When GaAl₃BAs₅ (space group Imm2) is calculated with DFT (r2SCAN), the ΔHf is -0.36 eV/atom.
We ran DFT (r2SCAN) on LaCo2SnSb (space group P4/nmm) and found that its ΔHf is -0.42 eV/atom.
We ran DFT (r2SCAN) on Zr3TcHg2 (space group P4/mmm) and found that its ΔHf is -0.33 eV/atom.
When CaSbS₂I (space group C2/m) is calculated with r2SCAN+rVV10, the ΔHf is -1.20 eV/atom.
We ran DFT (r2SCAN) on SrAl₁₂O₁₉ (space group P6₃mc) and found that its ΔHf is -3.32 eV/atom.
We ran r2SCAN+rVV10 on C₂₀H₁₃Cl₂N₃ (space group P-1) and found that its ΔHf is 0.01 eV/atom.
When Cs4KAg3F12 (space group I4/mmm) is calculated with DFT (r2SCAN), the ΔHf is -2.23 eV/atom.
When MgTe₇ (space group C2) is calculated with DFT (r2SCAN), the ΔHf is -0.20 eV/atom.
When AgCd₂InO₄ (space group I-42m) is calculated with DFT (PBEsol), the ΔHf is -0.92 eV/atom.
We ran r2SCAN+U on a randomly mixed alloy of Mg₀.₅Ni₀.₅PdF₆ (space group R-3) and found that its ΔHf is -2.09 eV/atom.
We ran DFT (r2SCAN) on PdAu2Zn4 (space group Cmmm) and found that its ΔHf is -0.28 eV/atom.
When CaSnP2 (space group I-42d) is calculated with DFT (PBEsol), the ΔHf is -0.48 eV/atom.
When Rb₂PuHfTe₄ (space group P2/m) is calculated with r2SCAN+rVV10, the ΔHf is -1.24 eV/atom.
We ran SOGGA11 on Zr3TiC2In2 (space group P3m1) and found that its ΔHf is -0.89 eV/atom.
We ran DFT (r2SCAN) on UNH (space group R-3m) and found that its ΔHf is -1.16 eV/atom.
When AgIr5S8 (space group F-43m) is calculated with DFT (r2SCAN), the ΔHf is -0.37 eV/atom.